formula; symmetry; case; theory; remark; result
Sn4S2Se5Te; P3m1; -; rVV10; -; "elastic constant C33 31.43 GPa; elastic constant C44 8.33 GPa; Poisson's ratio (Hill average) 0.309"
EuCl2; Pnma; (100) surface, ending in Cl over Cl; r²SCAN+rVV10; -; surface energy 0.51 J/m2
Bi2Te3; C2/m; -; r²SCAN+rVV10; -; band centre from the valence band top (filled shells, Te 5p) -2.37 eV
ordered Hf₀.₅Zr₀.₅O₂; Pc; Mg dopant on a Hf site (MgHf), ordered mixed crystal; r2SCAN; -; transition level above valence band (-1/-2) 0.40 eV
CaAuIn; Pnma; -; r2SCAN; -; bulk modulus 65 GPa
C12H12Br2Cl2CuN2; P-1; +3% biaxial strain in the (001) plane, other dimensions held; HSE06+D3; -; "mean distance to the nearest neighbour 1.293 Å; shortest distance from H to its first shell of neighbours 1.084 Å; longest distance from H to its first shell of neighbours 1.094 Å"
Hf(SeO₃)₂; P2₁/c; -; r2SCAN; -; "electron density of states mass 1.2 m_e; effective density of conduction states at 300 K 3.2e+19 per cm³; distance to the next conduction band 0.53 eV; hole mass 2.7 m_e; hole density of states mass 3.6 m_e; effective density of valence states at 300 K 1.7e+20 per cm³"
Ta₂MnFeIr₂Al₂; P4̄m2; -; PBEsol; without LO-TO splitting; top optical phonon 348 cm-1
Mn₂SnO₄; Imma; -; GW (G0W0 from HSE06); -; theoretical band gap 2.26 eV
FeCoNi₃; R3m; under 4 GPa; MEAM (force field); -; volume 11.0 Å³/atom
ScRuGa; Imma; (101)-oriented surface, outermost layer half a plane of Ga, subsurface Sc; r2SCAN; -; tensile surface stress averaged over directions 1.8 N/m
Al₃PSb₂; P3m1; -; LDA; -; volume 25.4 Å³/atom
ScMnFe₂C; P4/mmm; -; r2SCAN; -; "magnetisation 1.33 T; spin polarisation at Fermi level -8 %"
HgCd3As2I3; Pbca; temperature: 300; Boltzmann equation in r²SCAN; -; mean width of the phonons, as a share of their frequency, at 300 K by the Boltzmann equation in r2SCAN 9.23 %
amorphous Si oxynitride with 30% N; -; -; r²SCAN+rVV10; "a learned potential made the glass; the cells have voids; this method failed its lab check; its conductivities tend to be low"; Allen-Feldman thermal conductivity (600 K) 1.22 W/(m K)
Fr₃Al₂H₉; P6₃/mmc; -; HSE06; -; "theoretical least direct gap 4.12 eV; theoretical band gap with spin-orbit coupling 4.05 eV; theoretical least direct gap with spin-orbit coupling 4.07 eV"
TmRh₄B₄; P4₂/nmc; -; r2SCAN; -; "plasma frequency 3.79 eV; rms Fermi velocity 3.71 ×10⁵ m/s; resistivity times mean free path 13.8 ×10⁻¹⁶ Ω m²; lowest plasma frequency 3.38 eV; highest plasma frequency 3.98 eV; resistivity times mean free path along best axis 13.0 ×10⁻¹⁶ Ω m²"
Am₅Ta₂O₁₂; C2/m; -; r2SCAN; -; "electrons per atom (filled shells, Am 6d) 1.1; band centre from the Fermi level (filled shells, Am 6d) -4.94 eV; electrons per atom (filled shells, Am 5f) 6.3; band centre from the Fermi level (filled shells, Am 5f) -0.87 eV; electrons per atom (filled shells, Ta 5d) 2.4; band centre from the Fermi level (filled shells, Ta 5d) -6.92 eV"
KPuIrO₆; Imma; -; r²SCAN+U; -; theoretical band gap with spin-orbit coupling 0.00 eV
cubic In₂O₃; -; W-Hf pair (WIn–HfIn); r2SCAN; Hf_In–W_In(+4) may not be converged; transition level above valence band (+4/+3) 1.57 eV
Nb₆O; C2/m; (010)-oriented surface, outermost layer half a plane of Nb₂O, subsurface 2 Nb; r2SCAN; -; outer atoms move out from slab middle (O) -0.16 Å
Ag₂CdGeS₄; Pna2₁; -; r²SCAN+SOC; -; undoped conductivity over relaxation time (900 K) 0.0027 ×10¹⁸ per Ω m s
Mn₂Pd₅Au₅; C2/m; -; r2SCAN; metallic, and in good metals electrons carry most of the heat; "bulk over shear modulus 3.23; longitudinal sound speed 3.99 km/s; transverse sound speed 1.86 km/s; mean sound speed 2.10 km/s; Debye temperature 248 K; minimum lattice thermal conductivity 0.68 W/(m K)"
Rb₂PdBr₂Cl₂; Pmm2; -; HSE06; -; theoretical band gap 2.85 eV